DFT results

compound	space group	theory	result
GaHfF₇	P2₁/c	r2SCAN	conventional cell volume (36 atoms) 435.6 Å³
ScHfZr₂As₄	P2/m	r2SCAN	unit cell volume 161.1 Å³; number of formula units Z 1